First-principles data

With HSE, we obtain for PtWO<sub>4</sub> [Cmmm] a formation energy per atom of -1.3 eV per atom.
Calculations on TaMoCu3Ni3 [P3m1] (2 + 2 superlattice) with GGA-PBEsol yield a formation energy per atom of 0.1 eV per atom.
Calculations on a cubic SrF<sub>2</sub> (111)/rhombohedral RbYS<sub>2</sub> (0001) junction with r2SCAN+rVV10 yield an interface separation energy of 0.203 J m⁻², a shortest nearest-neighbour distance across the interface of 3.02 angstrom and a potential step due to the interface dipole of 0.532 eV.
With LAK, we obtain for the ordered Ga<sub>0.2</sub>Al<sub>0.8</sub>P<sub>0.8</sub>As<sub>0.2</sub> (010) surface [Cm] (thickness t = 5.8 Å) (remark: doubtful: it includes the strain energy of another functional's geometry) a surface energy σ of 1.1 J m⁻².
Calculations on ordered Cu<sub>2</sub>Sn<sub>0.5</sub>Ge<sub>0.5</sub>Te<sub>3</sub> [Cm] with PET-OMat-S (machine-learned potential) yield a V/N of 28 Å³ per atom.
With r²SCAN, we obtain for La<sub>6</sub>CoPb<sub>2</sub> [Fm-3m] a formation energy per atom of -0.5 eV per atom.
Calculations on Bi<sub>3</sub>PS<sub>3</sub> [P2<sub>1</sub>/m] with r²SCAN yield a lattice parameter a of 8.247 angstrom, a lattice constant b of 4.083 angstrom and a unit cell dimension c of 11.62 angstrom.
Calculations on BaCuB<sub>2</sub>O<sub>5</sub> [C2] with r²SCAN yield a bandgap pressure coefficient α<sub>P</sub> of 7.8 meV/GPa, a calculated hydrostatic deformation potential of the gap (dE_g/dlnV) of -0.44 eV, a calculated volume deformation potential of the minimum direct band gap of -0.04 eV, a d ln M/d ln V of 0.07 and a bulk modulus under hydrostatic loading of 55.6 GPa.
Calculations on ZnInAsSe [R3m] (at 300 K) with r2SCAN+rVV10 yield a median heat-carrier MFP of 110 nm, a median group velocity of heat-carrying phonons of 2.1 km/s and a thermal-conductivity-weighted median phonon lifetime of 51 ps.
Calculations on Sr<sub>2</sub>Ag<sub>2</sub>Al<sub>3</sub> [C2/m] with r²SCAN yield an absorption cross section per unit volume of a small sphere in water from 400 to 700 nm of 19 μm²/μm³ and an absorption cross section per unit volume of a small sphere in water from 700 to 1350 nm of 6.2 μm²/μm³.
Calculations on Mo<sub>2</sub>IrB<sub>2</sub> [Immm] with r²SCAN yield an absorption cross section per unit volume of a small sphere in water from 400 to 700 nm of 11 μm²/μm³ and an absorption cross section per unit volume of a small sphere in water from 700 to 1350 nm of 3.3 μm²/μm³.
With r²SCAN, we obtain for NiMnSe2 [P-3m1] (at 300 K) an a-axis lattice thermal conductivity of 3.7 W/mK, a lattice thermal conductivity along the b axis of 3.7 W/mK and a κ<sub>L</sub> along c of 4.2 W/mK.